First-principles data

* rhombohedral B₃V (R3̄m): DFT (r2SCAN) free-carrier plasma frequency 2.40 eV, root-mean-square Fermi velocity 3.74 ×10⁵ m/s, product of resistivity and mean free path 35.3 ×10⁻¹⁶ Ω m², minimum unscreened plasma frequency 2.22 eV, maximum plasma energy ħω_p 2.73 eV, ρλ product along the best axis 33.3 ×10⁻¹⁶ Ω m²
* tetragonal Au₃In₄SnSr₂ (P4̄m2): DFT (r2SCAN) free-carrier plasma frequency 4.89 eV, root-mean-square Fermi velocity 7.79 ×10⁵ m/s, product of resistivity and mean free path 16.5 ×10⁻¹⁶ Ω m², minimum unscreened plasma frequency 3.85 eV, maximum plasma energy ħω_p 5.33 eV, ρλ product along the best axis 13.9 ×10⁻¹⁶ Ω m²
* tetragonal BLa₂Pt₆Si (I4mm): DFT (r2SCAN) free-carrier plasma frequency 3.72 eV, root-mean-square Fermi velocity 4.46 ×10⁵ m/s, product of resistivity and mean free path 18.4 ×10⁻¹⁶ Ω m², minimum unscreened plasma frequency 3.06 eV, maximum plasma energy ħω_p 4.77 eV, ρλ product along the best axis 11.8 ×10⁻¹⁶ Ω m²
* NbWIr2 (P4/mmm): DFT (r2SCAN) free-carrier plasma frequency 7.62 eV, root-mean-square Fermi velocity 7.31 ×10⁵ m/s, product of resistivity and mean free path 6.57 ×10⁻¹⁶ Ω m², minimum unscreened plasma frequency 7.34 eV, maximum plasma energy ħω_p 7.76 eV, ρλ product along the best axis 6.15 ×10⁻¹⁶ Ω m²
* monoclinic ordered In₁.₇₅Ga₀.₂₅Bi (C2/m): r²SCAN+rVV10 free-carrier plasma frequency 4.95 eV, root-mean-square Fermi velocity 8.53 ×10⁵ m/s, product of resistivity and mean free path 18.2 ×10⁻¹⁶ Ω m², minimum unscreened plasma frequency 3.65 eV, maximum plasma energy ħω_p 6.16 eV, ρλ product along the best axis 12.7 ×10⁻¹⁶ Ω m²
* hexagonal ordered ScGa₁.₅Al₀.₅ (P6₃/mmc): DFT (r2SCAN) free-carrier plasma frequency 4.11 eV, root-mean-square Fermi velocity 4.91 ×10⁵ m/s, product of resistivity and mean free path 15.1 ×10⁻¹⁶ Ω m², minimum unscreened plasma frequency 4.05 eV, maximum plasma energy ħω_p 4.25 eV, ρλ product along the best axis 14.1 ×10⁻¹⁶ Ω m²
* tetragonal GaIn₄IrY (P4/mmm): DFT (r2SCAN) free-carrier plasma frequency 4.91 eV, root-mean-square Fermi velocity 7.97 ×10⁵ m/s, product of resistivity and mean free path 17.2 ×10⁻¹⁶ Ω m², minimum unscreened plasma frequency 4.16 eV, maximum plasma energy ħω_p 5.25 eV, ρλ product along the best axis 15.3 ×10⁻¹⁶ Ω m²
* tetragonal Pt₆RhRu (P4/mmm): DFT (r2SCAN) free-carrier plasma frequency 4.50 eV, root-mean-square Fermi velocity 3.01 ×10⁵ m/s, product of resistivity and mean free path 8.17 ×10⁻¹⁶ Ω m², minimum unscreened plasma frequency 4.38 eV, maximum plasma energy ħω_p 4.56 eV, ρλ product along the best axis 7.92 ×10⁻¹⁶ Ω m²
* Hf3Co2Au (P4/mmm): DFT (r2SCAN) free-carrier plasma frequency 3.56 eV, root-mean-square Fermi velocity 3.63 ×10⁵ m/s, product of resistivity and mean free path 15.5 ×10⁻¹⁶ Ω m², minimum unscreened plasma frequency 1.27 eV, maximum plasma energy ħω_p 4.27 eV, ρλ product along the best axis 11.0 ×10⁻¹⁶ Ω m²
* hexagonal CuGaMg₃RhY₃ (P6̄): DFT (r2SCAN) free-carrier plasma frequency 3.45 eV, root-mean-square Fermi velocity 3.65 ×10⁵ m/s, product of resistivity and mean free path 17.1 ×10⁻¹⁶ Ω m², minimum unscreened plasma frequency 2.75 eV, maximum plasma energy ħω_p 4.54 eV, ρλ product along the best axis 9.85 ×10⁻¹⁶ Ω m²
* monoclinic Sc₅Te₈ (C2/m): r²SCAN+rVV10 free-carrier plasma frequency 2.22 eV, root-mean-square Fermi velocity 4.46 ×10⁵ m/s, product of resistivity and mean free path 47.2 ×10⁻¹⁶ Ω m², minimum unscreened plasma frequency 1.75 eV, maximum plasma energy ħω_p 2.44 eV, ρλ product along the best axis 38.7 ×10⁻¹⁶ Ω m²
* monoclinic CuLa₈Zn₂ (C2/m): DFT (r2SCAN) free-carrier plasma frequency 2.28 eV, root-mean-square Fermi velocity 2.53 ×10⁵ m/s, product of resistivity and mean free path 26.0 ×10⁻¹⁶ Ω m², minimum unscreened plasma frequency 1.85 eV, maximum plasma energy ħω_p 2.65 eV, ρλ product along the best axis 19.2 ×10⁻¹⁶ Ω m²
* orthorhombic B₇Nb₃Ni (Cmcm): DFT (r2SCAN) free-carrier plasma frequency 3.81 eV, root-mean-square Fermi velocity 3.90 ×10⁵ m/s, product of resistivity and mean free path 13.8 ×10⁻¹⁶ Ω m², minimum unscreened plasma frequency 3.59 eV, maximum plasma energy ħω_p 3.94 eV, ρλ product along the best axis 13.1 ×10⁻¹⁶ Ω m²
* tetragonal AgAl₃Ba₂Ga₄ (P4̄m2): DFT (r2SCAN) free-carrier plasma frequency 4.23 eV, root-mean-square Fermi velocity 6.77 ×10⁵ m/s, product of resistivity and mean free path 19.8 ×10⁻¹⁶ Ω m², minimum unscreened plasma frequency 3.14 eV, maximum plasma energy ħω_p 4.68 eV, ρλ product along the best axis 16.1 ×10⁻¹⁶ Ω m²
* monoclinic Se₄TeV (C2/m): r²SCAN+rVV10 free-carrier plasma frequency 1.38 eV, root-mean-square Fermi velocity 3.10 ×10⁵ m/s, product of resistivity and mean free path 87.5 ×10⁻¹⁶ Ω m², minimum unscreened plasma frequency 0.70 eV, maximum plasma energy ħω_p 1.94 eV, ρλ product along the best axis 45.2 ×10⁻¹⁶ Ω m²
* Mg3NiRh2 (Cmmm): DFT (r2SCAN) free-carrier plasma frequency 5.25 eV, root-mean-square Fermi velocity 6.10 ×10⁵ m/s, product of resistivity and mean free path 11.6 ×10⁻¹⁶ Ω m², minimum unscreened plasma frequency 4.83 eV, maximum plasma energy ħω_p 5.59 eV, ρλ product along the best axis 9.68 ×10⁻¹⁶ Ω m²
* VCr5Ir6 (Immm): DFT (r2SCAN) free-carrier plasma frequency 3.68 eV, root-mean-square Fermi velocity 2.79 ×10⁵ m/s, product of resistivity and mean free path 11.3 ×10⁻¹⁶ Ω m², minimum unscreened plasma frequency 3.10 eV, maximum plasma energy ħω_p 4.46 eV, ρλ product along the best axis 7.80 ×10⁻¹⁶ Ω m²
* monoclinic CGe₂Ir₂La₂ (C2/m): DFT (r2SCAN) free-carrier plasma frequency 3.06 eV, root-mean-square Fermi velocity 3.38 ×10⁵ m/s, product of resistivity and mean free path 19.7 ×10⁻¹⁶ Ω m², minimum unscreened plasma frequency 2.36 eV, maximum plasma energy ħω_p 3.55 eV, ρλ product along the best axis 16.5 ×10⁻¹⁶ Ω m²
* orthorhombic La₅RhSn₂ (Pbam): DFT (r2SCAN) free-carrier plasma frequency 1.83 eV, root-mean-square Fermi velocity 2.22 ×10⁵ m/s, product of resistivity and mean free path 35.0 ×10⁻¹⁶ Ω m², minimum unscreened plasma frequency 1.45 eV, maximum plasma energy ħω_p 2.09 eV, ρλ product along the best axis 28.4 ×10⁻¹⁶ Ω m²
* cubic ordered Hf₀.₅Zr₀.₅Nb₂ (F4̄3m): DFT (r2SCAN) free-carrier plasma frequency 4.40 eV, root-mean-square Fermi velocity 2.86 ×10⁵ m/s, product of resistivity and mean free path 7.97 ×10⁻¹⁶ Ω m², spin polarisation of the current -7 %
* monoclinic Ag₁₃In₅ (Pm): DFT (r2SCAN) free-carrier plasma frequency 5.82 eV, root-mean-square Fermi velocity 10.3 ×10⁵ m/s, product of resistivity and mean free path 15.9 ×10⁻¹⁶ Ω m², minimum unscreened plasma frequency 5.57 eV, maximum plasma energy ħω_p 6.02 eV, ρλ product along the best axis 15.6 ×10⁻¹⁶ Ω m²
* Ti5VMn6 (Immm): DFT (r2SCAN) free-carrier plasma frequency 4.32 eV, root-mean-square Fermi velocity 3.41 ×10⁵ m/s, product of resistivity and mean free path 10.0 ×10⁻¹⁶ Ω m², minimum unscreened plasma frequency 4.00 eV, maximum plasma energy ħω_p 4.70 eV, ρλ product along the best axis 7.94 ×10⁻¹⁶ Ω m²
* tetragonal MoPdZr₂ (P4/mmm): DFT (r2SCAN) free-carrier plasma frequency 4.25 eV, root-mean-square Fermi velocity 4.56 ×10⁵ m/s, product of resistivity and mean free path 13.9 ×10⁻¹⁶ Ω m², minimum unscreened plasma frequency 4.07 eV, maximum plasma energy ħω_p 4.34 eV, ρλ product along the best axis 12.7 ×10⁻¹⁶ Ω m²
* IrGa2Al6 (P-62m): DFT (r2SCAN) free-carrier plasma frequency 6.58 eV, root-mean-square Fermi velocity 10.5 ×10⁵ m/s, product of resistivity and mean free path 12.4 ×10⁻¹⁶ Ω m², minimum unscreened plasma frequency 5.17 eV, maximum plasma energy ħω_p 8.74 eV, ρλ product along the best axis 7.30 ×10⁻¹⁶ Ω m²